Simulation summary

tetragonal FeNi6Ga [P4/mmm], neutral vacant gallium site (Va(Ga)), supercell of 32 atoms | DFT (r2SCAN) | mean density of states in a window of roughly ±0.4 eV centred on EF 0.616 states/eV per atom | spin polarization near EF -48.34 % | total magnetization of the cell 26.21 Bohr magnetons | largest atomic spin magnetic moment 3.220 Bohr magnetons
LiZrNiIn [P4/nmm] | optB86b-vdW | mean density of states in a window of roughly ±0.4 eV centred on EF 0.578 states/eV per atom
monoclinic Ta5NbW3Ru3 [Pm], neutral tantalum-on-ruthenium antisite defect (Ta(Ru)) (site 3 of 3), supercell of 24 atoms | hybrid DFT (HSE06) | mean density of states in a window of roughly ±0.4 eV centred on EF 0.347 states/eV per atom
BaCaLa [P4/nmm] | DFT (r2SCAN) | mean density of states in a window of roughly ±0.4 eV centred on EF 1.434 states/eV per atom
tetragonal TiWMo2Si8 [P4/mmm] | MS0 | mean density of states in a window of roughly ±0.4 eV centred on EF 0.218 states/eV per atom
MnPt3Ni12 [P4/mmm] | BEEF-vdW | mean density of states in a window of roughly ±0.4 eV centred on EF 1.347 states/eV per atom | spin polarization near EF -43.50 % | largest atomic spin magnetic moment 3.309 Bohr magnetons
Pd6InSb [P-6m2], Ga substituting for In, 1 in 6 | hybrid DFT (HSE06) | mean density of states in a window of roughly ±0.4 eV centred on EF 0.299 states/eV per atom
rhombohedral MgLa2FeS6 [R-3] | DFT-PBEsol | mean density of states in a window of roughly ±0.4 eV centred on EF 0.481 states/eV per atom | spin polarization near EF -65.86 % | largest atomic spin magnetic moment 1.514 Bohr magnetons